Computed values

According to r2SCAN, Al2ScB5P8 in Cm has a volume of the conventional unit cell of 478.5 Å³ and a number of formula units Z of 2.